DFT results

KSnAsS5 [Pbam] was studied in r2SCAN+rVV10, where its vibrational entropy (50 K) equals 39.2 J/(mol K), its vibrational entropy (100 K) equals 97.6 J/(mol K), its vibrational entropy (200 K) equals 195.2 J/(mol K), its vibrational entropy (298 K) equals 264.0 J/(mol K), its vibrational entropy (600 K) equals 396.8 J/(mol K) and its vibrational entropy (1000 K) equals 496.8 J/(mol K).
Al4GeO8 [C2/m] was studied in r2SCAN, where its vibrational entropy (50 K) equals 3 J/(mol K), its vibrational entropy (100 K) equals 20 J/(mol K), its vibrational entropy (200 K) equals 83 J/(mol K), its vibrational entropy (298 K) equals 153 J/(mol K), its vibrational entropy (600 K) equals 330 J/(mol K) and its vibrational entropy (1000 K) equals 482 J/(mol K).
triclinic Na$_{2}$Co(SeO$_{4}$)$_{2}$·2H$_{2}$O [P$\bar{1}$] was studied in r2SCAN+U, where its vibrational entropy (50 K) equals 28 J/(mol K), its vibrational entropy (100 K) equals 97 J/(mol K), its vibrational entropy (200 K) equals 232 J/(mol K), its vibrational entropy (298 K) equals 344 J/(mol K), its vibrational entropy (600 K) equals 589 J/(mol K) and its vibrational entropy (1000 K) equals 796 J/(mol K).
Within r2SCAN+rVV10, orthorhombic SrCa$_{3}$Se$_{4}$ [Cmmm] is found to have a vibrational entropy (50 K) of 27.2 J/(mol K), a vibrational entropy (100 K) of 99.2 J/(mol K), a vibrational entropy (200 K) of 212.8 J/(mol K), a vibrational entropy (298 K) of 287.2 J/(mol K), a vibrational entropy (600 K) of 423.2 J/(mol K) and a vibrational entropy (1000 K) of 524.8 J/(mol K).
cubic Cr$_{3}$Ir [Pm$\bar{3}$n] was studied in r2SCAN, where its vibrational entropy (50 K) equals 7.2 J/(mol K), its vibrational entropy (100 K) equals 31.6 J/(mol K), its vibrational entropy (200 K) equals 80.8 J/(mol K), its vibrational entropy (298 K) equals 116.0 J/(mol K), its vibrational entropy (600 K) equals 183.2 J/(mol K) and its vibrational entropy (1000 K) equals 233.2 J/(mol K).
Within r2SCAN+U, orthorhombic MnTiO$_{3}$ [Cmcm] is found to have a vibrational entropy (50 K) of 7.0 J/(mol K), a vibrational entropy (100 K) of 26.0 J/(mol K), a vibrational entropy (200 K) of 66.5 J/(mol K), a vibrational entropy (298 K) of 100.5 J/(mol K), a vibrational entropy (600 K) of 175.0 J/(mol K) and a vibrational entropy (1000 K) of 235.5 J/(mol K). In the lab, MnTiO3 (R-3) shows a standard entropy of 105.9 J/(mol K) (298 K).
monoclinic AgInGa$_{4}$Te$_{8}$ [C2] was studied in r2SCAN+rVV10, where its vibrational entropy (50 K) equals 116 J/(mol K), its vibrational entropy (100 K) equals 266 J/(mol K), its vibrational entropy (200 K) equals 473 J/(mol K), its vibrational entropy (298 K) equals 606 J/(mol K), its vibrational entropy (600 K) equals 846 J/(mol K) and its vibrational entropy (1000 K) equals 1023 J/(mol K).
cubic Zr$_{4}$Fe$_{2}$N [Fd$\bar{3}$m] was studied in r2SCAN, where its vibrational entropy (50 K) equals 16.1 J/(mol K), its vibrational entropy (100 K) equals 61.6 J/(mol K), its vibrational entropy (200 K) equals 144.9 J/(mol K), its vibrational entropy (298 K) equals 205.1 J/(mol K), its vibrational entropy (600 K) equals 320.6 J/(mol K) and its vibrational entropy (1000 K) equals 408.1 J/(mol K).
monoclinic BaP$_{3}$ [P2$_{1}$/c] was studied in r2SCAN+rVV10, where its vibrational entropy (50 K) equals 16.0 J/(mol K), its vibrational entropy (100 K) equals 44.4 J/(mol K), its vibrational entropy (200 K) equals 90.8 J/(mol K), its vibrational entropy (298 K) equals 124.0 J/(mol K), its vibrational entropy (600 K) equals 189.2 J/(mol K) and its vibrational entropy (1000 K) equals 239.2 J/(mol K).
tetragonal Ti$_{6}$C$_{2}$N [P4$_{2}$/mnm] was studied in r2SCAN, where its vibrational entropy (50 K) equals 3.6 J/(mol K), its vibrational entropy (100 K) equals 27.9 J/(mol K), its vibrational entropy (200 K) equals 97.2 J/(mol K), its vibrational entropy (298 K) equals 158.4 J/(mol K), its vibrational entropy (600 K) equals 293.4 J/(mol K) and its vibrational entropy (1000 K) equals 403.2 J/(mol K).
Within r2SCAN, monoclinic ScOF is found to have a vibrational entropy (50 K) of 1.5 J/(mol K), a vibrational entropy (100 K) of 9.3 J/(mol K), a vibrational entropy (200 K) of 32.1 J/(mol K), a vibrational entropy (298 K) of 53.1 J/(mol K), a vibrational entropy (600 K) of 98.7 J/(mol K) and a vibrational entropy (1000 K) of 135.3 J/(mol K).
Within r2SCAN+U, monoclinic FeTi$_{2}$O$_{2}$(PO$_{4}$)$_{2}$ [P2$_{1}$/c] is found to have a vibrational entropy (50 K) of 12 J/(mol K), a vibrational entropy (100 K) of 52 J/(mol K), a vibrational entropy (200 K) of 150 J/(mol K), a vibrational entropy (298 K) of 238 J/(mol K), a vibrational entropy (600 K) of 442 J/(mol K) and a vibrational entropy (1000 K) of 616 J/(mol K).
cubic Cs$_{2}$KIrO$_{6}$ [Fm$\bar{3}$m] was studied in r2SCAN, where its vibrational entropy (50 K) equals 49 J/(mol K), its vibrational entropy (100 K) equals 120 J/(mol K), its vibrational entropy (200 K) equals 223 J/(mol K), its vibrational entropy (298 K) equals 298 J/(mol K), its vibrational entropy (600 K) equals 453 J/(mol K) and its vibrational entropy (1000 K) equals 575 J/(mol K).
orthorhombic SrIrO$_{4}$ [Pbcm] was studied in r2SCAN, where its vibrational entropy (50 K) equals 9.0 J/(mol K), its vibrational entropy (100 K) equals 33.6 J/(mol K), its vibrational entropy (200 K) equals 84.0 J/(mol K), its vibrational entropy (298 K) equals 126.6 J/(mol K), its vibrational entropy (600 K) equals 217.2 J/(mol K) and its vibrational entropy (1000 K) equals 290.4 J/(mol K).
rhombohedral ZnMnSeS [R3m] was studied in r2SCAN, where its vibrational entropy (50 K) equals 17.6 J/(mol K), its vibrational entropy (100 K) equals 48.0 J/(mol K), its vibrational entropy (200 K) equals 99.2 J/(mol K), its vibrational entropy (298 K) equals 134.8 J/(mol K), its vibrational entropy (600 K) equals 201.6 J/(mol K) and its vibrational entropy (1000 K) equals 252.0 J/(mol K).
Within r2SCAN, monoclinic Ca$_{2}$TeO$_{5}$ [C2/c] is found to have a vibrational entropy (50 K) of 6.4 J/(mol K), a vibrational entropy (100 K) of 32.8 J/(mol K), a vibrational entropy (200 K) of 95.2 J/(mol K), a vibrational entropy (298 K) of 150.4 J/(mol K), a vibrational entropy (600 K) of 269.6 J/(mol K) and a vibrational entropy (1000 K) of 367.2 J/(mol K).
Fe3Ni4 [Immm] was studied in r2SCAN, where its vibrational entropy (50 K) equals 9.1 J/(mol K), its vibrational entropy (100 K) equals 48.3 J/(mol K), its vibrational entropy (200 K) equals 132.3 J/(mol K), its vibrational entropy (298 K) equals 193.9 J/(mol K), its vibrational entropy (600 K) equals 310.8 J/(mol K) and its vibrational entropy (1000 K) equals 398.3 J/(mol K).
orthorhombic K$_{2}$PdS$_{2}$ [Immm] was studied in r2SCAN, where its vibrational entropy (50 K) equals 19.5 J/(mol K), its vibrational entropy (100 K) equals 61.0 J/(mol K), its vibrational entropy (200 K) equals 127.5 J/(mol K), its vibrational entropy (298 K) equals 172.5 J/(mol K), its vibrational entropy (600 K) equals 257.0 J/(mol K) and its vibrational entropy (1000 K) equals 320.0 J/(mol K).
trigonal PdZrF$_{6}$ [P$\bar{3}$1c] was studied in r2SCAN, where its vibrational entropy (50 K) equals 21.6 J/(mol K), its vibrational entropy (100 K) equals 67.2 J/(mol K), its vibrational entropy (200 K) equals 150.4 J/(mol K), its vibrational entropy (298 K) equals 214.4 J/(mol K), its vibrational entropy (600 K) equals 341.6 J/(mol K) and its vibrational entropy (1000 K) equals 440.8 J/(mol K).
monoclinic C$_{2}$H$_{3}$KS$_{3}$ [P2$_{1}$/c] was studied in r2SCAN+rVV10, where its vibrational entropy (50 K) equals 34.2 J/(mol K), its vibrational entropy (100 K) equals 81.0 J/(mol K), its vibrational entropy (200 K) equals 149.4 J/(mol K), its vibrational entropy (298 K) equals 198.9 J/(mol K), its vibrational entropy (600 K) equals 305.1 J/(mol K) and its vibrational entropy (1000 K) equals 396.9 J/(mol K).
orthorhombic Mg$_{2}$NiO$_{4}$ [Imma] was studied in r2SCAN+U, where its vibrational entropy (50 K) equals 2.1 J/(mol K), its vibrational entropy (100 K) equals 12.6 J/(mol K), its vibrational entropy (200 K) equals 51.1 J/(mol K), its vibrational entropy (298 K) equals 93.1 J/(mol K), its vibrational entropy (600 K) equals 193.2 J/(mol K) and its vibrational entropy (1000 K) equals 277.2 J/(mol K).
Within r2SCAN+U, K$_{2}$V$_{3}$O$_{8}$ fresnoite is found to have a vibrational entropy (50 K) of 43 J/(mol K), a vibrational entropy (100 K) of 110 J/(mol K), a vibrational entropy (200 K) of 228 J/(mol K), a vibrational entropy (298 K) of 317 J/(mol K), a vibrational entropy (600 K) of 507 J/(mol K) and a vibrational entropy (1000 K) of 663 J/(mol K).
Within r2SCAN+U, orthorhombic Sr$_{2}$YFeO$_{5}$ [Cmc2$_{1}$] is found to have a vibrational entropy (50 K) of 13.5 J/(mol K), a vibrational entropy (100 K) of 54.0 J/(mol K), a vibrational entropy (200 K) of 138.6 J/(mol K), a vibrational entropy (298 K) of 207.9 J/(mol K), a vibrational entropy (600 K) of 349.2 J/(mol K) and a vibrational entropy (1000 K) of 459.9 J/(mol K).
Within r2SCAN+U, stillwellite-(Ce) (CeSiBO$_{5}$) is found to have a vibrational entropy (50 K) of 7.2 J/(mol K), a vibrational entropy (100 K) of 28.0 J/(mol K), a vibrational entropy (200 K) of 76.0 J/(mol K), a vibrational entropy (298 K) of 119.2 J/(mol K), a vibrational entropy (600 K) of 222.4 J/(mol K) and a vibrational entropy (1000 K) of 314.4 J/(mol K).
α-Mg$_{3}$Sb$_{2}$ was studied in r2SCAN+rVV10, where its vibrational entropy (50 K) equals 24.5 J/(mol K), its vibrational entropy (100 K) equals 68.0 J/(mol K), its vibrational entropy (200 K) equals 136.5 J/(mol K), its vibrational entropy (298 K) equals 182.5 J/(mol K), its vibrational entropy (600 K) equals 267.0 J/(mol K) and its vibrational entropy (1000 K) equals 330.0 J/(mol K). Experiment gives it a standard entropy of 136.7 J/(mol K) (298 K).
Within r2SCAN, L12 ScPd$_{3}$ [Pm$\bar{3}$m] is found to have a vibrational entropy (50 K) of 13.6 J/(mol K), a vibrational entropy (100 K) of 49.2 J/(mol K), a vibrational entropy (200 K) of 106.0 J/(mol K), a vibrational entropy (298 K) of 143.2 J/(mol K), a vibrational entropy (600 K) of 211.2 J/(mol K) and a vibrational entropy (1000 K) of 262.0 J/(mol K).
tetragonal RbKNa$_{2}$S$_{2}$ [P4mm] was studied in r2SCAN+rVV10, where its vibrational entropy (50 K) equals 27.0 J/(mol K), its vibrational entropy (100 K) equals 81.0 J/(mol K), its vibrational entropy (200 K) equals 165.0 J/(mol K), its vibrational entropy (298 K) equals 220.8 J/(mol K), its vibrational entropy (600 K) equals 322.8 J/(mol K) and its vibrational entropy (1000 K) equals 398.4 J/(mol K).
monoclinic K$_{2}$TiS$_{3}$ [C2/c] was studied in r2SCAN+rVV10, where its vibrational entropy (50 K) equals 28.2 J/(mol K), its vibrational entropy (100 K) equals 76.2 J/(mol K), its vibrational entropy (200 K) equals 151.8 J/(mol K), its vibrational entropy (298 K) equals 204.6 J/(mol K), its vibrational entropy (600 K) equals 304.2 J/(mol K) and its vibrational entropy (1000 K) equals 379.2 J/(mol K).
MgPdF6 [P-31c] was studied in r2SCAN, where its vibrational entropy (50 K) equals 9.6 J/(mol K), its vibrational entropy (100 K) equals 39.2 J/(mol K), its vibrational entropy (200 K) equals 107.2 J/(mol K), its vibrational entropy (298 K) equals 165.6 J/(mol K), its vibrational entropy (600 K) equals 288.0 J/(mol K) and its vibrational entropy (1000 K) equals 385.6 J/(mol K).
tetragonal BaMn$_{2}$P$_{2}$ [I4/mmm] was studied in r2SCAN, where its vibrational entropy (50 K) equals 18.0 J/(mol K), its vibrational entropy (100 K) equals 54.0 J/(mol K), its vibrational entropy (200 K) equals 116.5 J/(mol K), its vibrational entropy (298 K) equals 160.5 J/(mol K), its vibrational entropy (600 K) equals 244.0 J/(mol K) and its vibrational entropy (1000 K) equals 307.0 J/(mol K).
Within r2SCAN+U, MgMn5O8 [I-4m2] is found to have a vibrational entropy (50 K) of 10 J/(mol K), a vibrational entropy (100 K) of 48 J/(mol K), a vibrational entropy (200 K) of 148 J/(mol K), a vibrational entropy (298 K) of 242 J/(mol K), a vibrational entropy (600 K) of 451 J/(mol K) and a vibrational entropy (1000 K) of 622 J/(mol K).
monoclinic ThTi$_{2}$O$_{6}$ [C2/c] was studied in r2SCAN, where its vibrational entropy (50 K) equals 10.8 J/(mol K), its vibrational entropy (100 K) equals 40.5 J/(mol K), its vibrational entropy (200 K) equals 108.0 J/(mol K), its vibrational entropy (298 K) equals 169.2 J/(mol K), its vibrational entropy (600 K) equals 303.3 J/(mol K) and its vibrational entropy (1000 K) equals 412.2 J/(mol K).